DFT results

At the r2SCAN+rVV10 level, the Y(0001)/GaSe monolayer contact (remark: the sheet didn't stay whole) shows an unrelaxed work of adhesion of 4.580 J/m², a vertical separation dz at the interface of 1.876 Å, a contact work function of 3.238 eV and a sheet-induced vacuum level shift of 2.279 eV.